Ti4Fe in I4/m, -0.8% biaxial strain in the (001) plane by MACE-MPA-0 (machine-learned potential) => lowest optical phonon at the zone centre (negative if imaginary) 83.10 cm⁻¹
Bi2MnY6 in #189 by r2SCAN+rVV10 => mean Bader charge (Y) 1.19 e, mean Bader charge (Mn) -2.90 e, mean Bader charge (Bi) -2.11 e
Ni4BP in P4/mmm by r2SCAN meta-GGA => states at the Fermi level per eV per atom of its element (Ni 3d) 0.51, states at the Fermi level per eV per atom of its element (B 2p) 0.20, states at the Fermi level per eV per atom of its element (P 3p) 0.45
MgRhAl4 in Pmma by r2SCAN meta-GGA => field gradient Vzz (Mg) -1.75 ×10²¹ V/m², field gradient's asymmetry (Mg) 0.45, quadrupole coupling size (Mg) 8.40 MHz, highest NQR line (Mg) 2.43 MHz, field gradient Vzz (Rh) 2.31 ×10²¹ V/m², field gradient's asymmetry (Rh) 0.51
NiTa in #123, neutral Ta_Ni, Ni-rich case, periodic cell with 32 atoms by r2SCAN meta-GGA => defect formation energy 1.81 eV
Pt3Lu5 in #193 by r2SCAN meta-GGA => density 13.7 g/cm³
orthorhombic copper zinc silicon selenide, V_Se, 2a position (0, 0.35, 0.87), optimal growth conditions for forming this defect by r2SCAN with HSE06 band edges (remark: further charges may be stable) => formation energy with Fermi level in mid gap 2.04 eV
PuK8O6 in #148 by r2SCAN+rVV10 (remark: metallic, and in good metals electrons carry most of the heat) => bulk over shear modulus 3.13, longitudinal sound speed 3.01 km/s, transverse sound speed 1.42 km/s, mean sound speed 1.60 km/s, Debye temperature 164 K, minimum lattice thermal conductivity 0.39 W/(m K)
BaH2TeO2F4 in Pmn21 by r2SCAN meta-GGA (remark: signs depend on the cell's orientation) => piezoelectric stress coefficient (e15) 0.18 C/m², piezoelectric stress coefficient (e24) -0.22 C/m², piezoelectric stress coefficient (e31) -0.01 C/m², piezoelectric stress coefficient (e32) -0.38 C/m², piezoelectric stress coefficient (e33) 0.07 C/m²
KBiS2 in R-3m by r2SCAN+rVV10 (remark: without LO-TO splitting) => top optical phonon 258 cm⁻¹
Mn2GeS4 in Pnma by r2SCAN meta-GGA => isochoric specific heat at 298 K 0.510 J/(g K)
Cs3AgO in P63/mmc by SevenNet-0+D3(BJ) (machine-learned potential) => volume 36.8 Å³ per atom